Task: estimate the r2SCAN result for C40 TaSi2 in P6222.
Answer: colour CIELAB (L*) 76, colour CIELAB (a*) -2, colour CIELAB (b*) -3 and colour CIELAB (C*) 4

Task: estimate the r2SCAN result for hafnium orthosilicate in I4₁/amd.
Answer: depth of the self-trapped electron's level 1.33 eV and electron self-trapping energy 0.55 eV

Q: What does r2SCAN give for TiTa3C4 in Pm-3m?
A: The plasma frequency is 7.21 eV, the rms Fermi velocity is 8.68 ×10⁵ m/s and the resistivity times mean free path is 8.30 ×10⁻¹⁶ Ω m².

Q: What does r2SCAN give for FePdPt6 in Fm-3m?
A: The magnetic moment is 0.7 μB per atom.

Task: estimate the HSEsol result for NbK₂RbSe₄ in I4̄2m.
Answer: theoretical band gap 2.5 eV

Q: What does r2SCAN give for Co₈Ca₃B₆ in Fmmm?
A: The states at the Fermi level is 0.36 per eV per atom.

Q: What does HSE06 give for Mo₂BaTl₂O₈ in R3̄m?
A: The theoretical least direct gap is 4.71 eV, the theoretical band gap with spin-orbit coupling is 4.57 eV and the theoretical least direct gap with spin-orbit coupling is 4.57 eV.

Q: What does AMSET without the carriers' screening of phonons (r²SCAN's bands fitted to HSE06's, with spin-orbit coupling) give for SnAgLa₃Se₇ in P6₃?
A: The share of polar phonons in the pure crystal's scattering of electrons at 900 K is 91 %, the ratio of the best axis's peak power factor with electrons at 900 K by AMSET to the worst axis's at that doping is 7.3, the peak power factor with electrons at 900 K by AMSET along the best axis is 8.9 μW/(cm K²), the conductivity with 10¹⁹ electrons per cm³ at 900 K by AMSET is 4 S/cm and the mobility with 10¹⁹ electrons per cm³ at 900 K by AMSET is 2 cm²/(V s).

Task: estimate the r²SCAN+rVV10 with HSE06 band edges result for a Ni atom occupying an Ag lattice site in Ag₅CsTe₃ in P4₂/mnm (Wyckoff position 8i (0.01, 0.4, 0), at the chemical potential limit that most favours the defect).
Answer: formation energy with Fermi level at valence band top (charge +1) 0.78 eV, formation energy with Fermi level at valence band top (charge 0) 0.83 eV and formation energy with Fermi level at valence band top (charge -1) 1.41 eV

Task: estimate the r²SCAN+rVV10 result for Gd[B(OH)₄](SO₄)·2H₂O in P2₁/m.
Answer: hole mass (at 3° from c) 7.3 m_e and hole mass (along b) 16 m_e

Task: estimate the r2SCAN result for LiAcSi in P63/mmc.
Answer: interband ε2 (0.5 eV) 13, interband ε2 (0.75 eV) 17, interband ε2 (1 eV) 13, interband ε2 (1.25 eV) 15, interband ε2 (1.5 eV) 19 and interband ε2 (2 eV) 19

Task: estimate the r²SCAN+rVV10 shifted to the HSE06 gap result for SnIn₄Se₄ in Pa3̄.
Answer: direct absorption at 589 nm 4.3 per μm and efficiency of an ideal solar cell 0.5 μm thick by direct absorption 27.1 %

Task: estimate the r²SCAN+rVV10 result for CoAgTe₄ in C2/m.
Answer: electrons per atom (filled shells, Te 5p) 4.2 and band centre from the Fermi level (filled shells, Te 5p) -3.46 eV

Task: estimate the r2SCAN result for BaGeAs₂O₈ in C2/m (temperature: 300 K).
Answer: lattice thermal conductivity 2.5 W/(m K), isotopically pure lattice thermal conductivity 2.6 W/(m K), lattice thermal conductivity in 100 nm grains 2.1 W/(m K), lattice thermal diffusivity 1.2 mm²/s, isochoric heat capacity 2.13 MJ/(m³ K) and heat capacity weighted anharmonic linewidth percent of frequency 3.4

Q: What does r2SCAN give for Li₂Fr₂GeO₄ in P1̄?
A: The energy above hull is 0.0 meV/atom, the density is 6.23 g/cm³ and the formation energy with spin-orbit coupling is -1.926 eV/atom.

Q: What does r²SCAN+rVV10 give for metaarsenic acid in P2₁/c?
A: The energy above hull is 35 meV/atom, the cohesive energy is 3.97 eV/atom and the density is 3.55 g/cm³.